{"compound": "monoclinic MnPt3Al", "space_group": "#15", "method": "DFT (r2SCAN)", "nearest-neighbour Pt–Al distance [angstrom]": 2.59, "nearest-neighbour Mn–Pt distance [angstrom]": 2.60}
{"compound": "orthorhombic Y2GeSi2", "space_group": "#71", "method": "DFT (r2SCAN)", "distance between nearest silicon atoms [angstrom]": 2.38, "nearest-neighbour Ge–Si distance [angstrom]": 2.75, "nearest-neighbour Y–Si distance [angstrom]": 2.98}
{"compound": "monoclinic Rb2KPaS4", "space_group": "#10", "method": "r2SCAN+rVV10", "nearest-neighbour Pa–S distance [angstrom]": 2.55, "nearest-neighbour K–S distance [angstrom]": 3.10, "nearest-neighbour Rb–S distance [angstrom]": 3.21}
{"compound": "monoclinic C10H14O4Pd", "space_group": "#14", "method": "r2SCAN+rVV10", "nearest-neighbour H–C distance [angstrom]": 1.08, "nearest-neighbour C–O distance [angstrom]": 1.28, "nearest-neighbour Pd–O distance [angstrom]": 1.99}